Within r2SCAN, ZrTiSb2 (zirconium titanium antimonide) [#4] is found to have an E_above_hull of 49 meV atom⁻¹, an atomization energy per atom of 4.51 eV/atom, a density of states at the Fermi energy of 0.49 per eV per atom, a Sommerfeld constant without mass enhancement of 4.64 mJ/(mol K²), a ρ_calc of 7.45 g/cm^3 and a formation energy with SOC of -0.642 eV/atom. Experimentally, MgO (periclase, Fm-3m) has a heat capacity of 37.15 J/(mol K) (298 K). MgO [Ibam] was studied in r2SCAN, where its CV,m at 50 K equals 1.6 J/(mol K), its CV,m at 100 K equals 8.6 J/(mol K), its CV,m at 200 K equals 26.2 J/(mol K), its CV,m at 298 K equals 36.2 J/(mol K), its CV,m at 600 K equals 45.8 J/(mol K) and its CV,m at 1000 K equals 48.4 J/(mol K). Within r2SCAN, harmonic, the Ta-Nb-Ni compound TaNbNi6 [#123] is found to have a r2SCAN ratio of the top to the bottom of the first phonon gap (1 if gapless) of 1, a zero-point energy (r2SCAN) of 35.3 meV atom⁻¹, a S_vib(298 K, r2SCAN) of 233.6 J/(mol K) and a volumetric lattice heat capacity CV/V at 298 K from r2SCAN harmonic phonons of 3.2 MJ/(m³·K). Within r2SCAN, DyPtGe (dysprosium platinum germanide) [#62] (remark: 4f levels left out) is found to have an E_above_hull of 8 meV atom⁻¹, a density of states at the Fermi energy of 0.40 per eV per atom, a Sommerfeld constant without mass enhancement of 2.82 mJ/(mol K²), a ρ_calc of 12.38 g/cm^3 and a formation energy with SOC of -1.225 eV/atom. Within r2SCAN, Ru2Ba2Ge2C [#12] is found to have an E_above_hull of 0.0 meV atom⁻¹, an atomization energy per atom of 5.06 eV/atom, a density of states at the Fermi energy of 0.32 per eV per atom, a Sommerfeld constant without mass enhancement of 5.25 mJ/(mol K²) and a ρ_calc of 6.53 g/cm^3. Within r2SCAN, the Ce-Pt-Ga compound CePtGa3 [#107] is found to have an E_above_hull of 6 meV atom⁻¹, an atomization energy per atom of 4.50 eV/atom, a density of states at the Fermi energy of 0.63 per eV per atom, a Sommerfeld constant without mass enhancement of 7.40 mJ/(mol K²), a ρ_calc of 9.21 g/cm^3 and a formation energy with SOC of -0.863 eV/atom. In experiments on CaSO4 (insoluble form, Cmcm), the standard entropy is 106.7 J/(mol K) (298 K). monazite-type calcium sulfate (CaSO4) was studied in r2SCAN+rVV10, harmonic, where its r2SCAN ratio of the top to the bottom of the first phonon gap (1 if gapless) equals 1.23, its zero-point energy (r2SCAN) equals 91.7 meV atom⁻¹ and its vibrational entropy at 298 K (dispersion-corrected r2SCAN) equals 103.2 J/(mol K). Sc3PdSi2 (scandium palladium silicide) [#62] was studied in r2SCAN, where its E_above_hull equals 66 meV atom⁻¹, its atomization energy per atom equals 5.09 eV/atom, its density of states at the Fermi energy equals 0.48 per eV per atom, its Sommerfeld constant without mass enhancement equals 6.78 mJ/(mol K²) and its ρ_calc equals 4.34 g/cm^3. the Sc-Au-Ga compound Sc6AuGa3 [#11] was studied in r2SCAN, where its E_above_hull equals 95 meV atom⁻¹, its atomization energy per atom equals 4.19 eV/atom, its density of states at the Fermi energy equals 0.60 per eV per atom, its Sommerfeld constant without mass enhancement equals 14.1 mJ/(mol K²), its ρ_calc equals 5.54 g/cm^3 and its formation energy with SOC equals -0.592 eV/atom. ZnSeO3 (zinc selenite) [#62] was studied in r2SCAN, where its CV,m at 50 K equals 17.5 J/(mol K), its CV,m at 100 K equals 45.5 J/(mol K), its CV,m at 200 K equals 79.5 J/(mol K), its CV,m at 298 K equals 97.5 J/(mol K), its CV,m at 600 K equals 116.0 J/(mol K) and its CV,m at 1000 K equals 121.5 J/(mol K). Cr2BiGeO8 [#65] was studied in r2SCAN+U, where its E_above_hull equals 103 meV atom⁻¹, its density of states at the Fermi energy equals 0.24 per eV per atom, its Sommerfeld constant without mass enhancement equals 6.7 mJ/(mol K²), its ρ_calc equals 6.72 g/cm^3 and its formation energy with SOC equals -1.706 eV/atom. Within r2SCAN, Nb2Cr4Ge3C3 [C2/c] is found to have an E_above_hull of 26 meV atom⁻¹, an atomization energy per atom of 5.32 eV/atom, a density of states at the Fermi energy of 0.51 per eV per atom, a Sommerfeld constant without mass enhancement of 14.4 mJ/(mol K²) and a ρ_calc of 7.23 g/cm^3. Within r2SCAN, Zr2NbGe6 (zirconium niobium germanide) [#21] is found to have an E_above_hull of 82 meV atom⁻¹, an atomization energy per atom of 5.02 eV/atom, a density of states at the Fermi energy of 0.29 per eV per atom, a Sommerfeld constant without mass enhancement of 6.12 mJ/(mol K²) and a ρ_calc of 7.54 g/cm^3. the Ti-Fe compound Ti2Fe3 [#139] was studied in r2SCAN, where its E_above_hull equals 60 meV atom⁻¹, its atomization energy per atom equals 4.83 eV/atom, its density of states at the Fermi energy equals 0.65 per eV per atom, its Sommerfeld constant without mass enhancement equals 7.65 mJ/(mol K²) and its ρ_calc equals 6.70 g/cm^3. pyrochlore Ni2Hg2OF6 was studied in r2SCAN+U, where its vibrational contribution to the entropy at 50 K equals 30 J/(mol K), its vibrational contribution to the entropy at 100 K equals 89 J/(mol K), its vibrational contribution to the entropy at 200 K equals 204 J/(mol K), its vibrational contribution to the entropy at 298 K equals 293 J/(mol K), its vibrational contribution to the entropy at 600 K equals 469 J/(mol K) and its vibrational contribution to the entropy at 1000 K equals 606 J/(mol K). LuInN2 (lutetium indium nitride) [#141] was studied in PET-OMAD-S (machine-learned potential), where its frequency of the lowest Γ-point optical mode (negative values denote imaginary frequencies) equals 122.7 cm-1, its directionally averaged linear coefficient of thermal expansion (CTE) at 300 K equals 18.81 ppm/°C, its α⊥c(300 K) equals 18.97 ppm/°C, its linear expansion coefficient α∥c at 300 K equals 18.50 ppm/°C, its macroscopic Grüneisen parameter at 300 K equals 3.044 and its isobaric heat capacity Cp at T = 300 K equals 87.52 J/(mol K). Ce2Pd4In5 [P21/m] was studied in r2SCAN, where its E_above_hull equals 11 meV atom⁻¹, its atomization energy per atom equals 4.02 eV/atom, its density of states at the Fermi energy equals 0.49 per eV per atom, its Sommerfeld constant without mass enhancement equals 12.6 mJ/(mol K²) and its ρ_calc equals 9.09 g/cm^3. Ba3BiSb2O9 [P-3m1] was studied in r2SCAN, where its E_above_hull equals 66 meV atom⁻¹, its atomization energy per atom equals 4.78 eV/atom, its density of states at the Fermi energy equals 0.19 per eV per atom, its Sommerfeld constant without mass enhancement equals 6.9 mJ/(mol K²), its ρ_calc equals 7.14 g/cm^3 and its formation energy with SOC equals -2.142 eV/atom. the Ta-Nb-Mo compound Ta3Nb4Mo4 [#12] was studied in r2SCAN, where its E_above_hull equals 60 meV atom⁻¹, its atomization energy per atom equals 6.63 eV/atom, its density of states at the Fermi energy equals 0.86 per eV per atom, its Sommerfeld constant without mass enhancement equals 22.3 mJ/(mol K²), its ρ_calc equals 11.51 g/cm^3 and its formation energy with SOC equals -0.080 eV/atom. Hf6FeSb2 [P-62m] was studied in r2SCAN, where its E_above_hull equals 0.0 meV atom⁻¹, its atomization energy per atom equals 5.77 eV/atom, its density of states at the Fermi energy equals 0.54 per eV per atom, its Sommerfeld constant without mass enhancement equals 11.52 mJ/(mol K²), its ρ_calc equals 12.29 g/cm^3 and its formation energy with SOC equals -0.445 eV/atom. Rh4Zr3Ge2Si2 [#71] was studied in r2SCAN, where its E_above_hull equals 0.0 meV atom⁻¹, its atomization energy per atom equals 6.12 eV/atom, its density of states at the Fermi energy equals 0.48 per eV per atom, its Sommerfeld constant without mass enhancement equals 12.5 mJ/(mol K²) and its ρ_calc equals 8.37 g/cm^3. the Y-Ru-Zn compound Y6RuZn5 [#65] was studied in r2SCAN, where its E_above_hull equals 0.0 meV atom⁻¹, its atomization energy per atom equals 3.60 eV/atom, its density of states at the Fermi energy equals 0.59 per eV per atom, its Sommerfeld constant without mass enhancement equals 16.8 mJ/(mol K²) and its ρ_calc equals 6.04 g/cm^3. Within PET-OMAD-S (machine-learned potential), Zr2PtPdSi2 [Pmn21] is found to have a frequency of the lowest Γ-point optical mode (negative values denote imaginary frequencies) of 91.51 cm-1, a directionally averaged linear coefficient of thermal expansion (CTE) at 300 K of 8.766 ppm/°C, a macroscopic Grüneisen parameter at 300 K of 1.883, an isobaric heat capacity Cp at T = 300 K of 137.76 J/(mol K) and an entropy at 298.15 K of 173.46 J/(mol K). The (100) facet of Co-Pt-Ni compound CoPt3Ni2 [#12] (film 12.9 angstroms in thickness) was studied in PBEsol+DMFT, where its electronic specific heat coefficient Cel/T equals 95.34 mJ/(mol K²).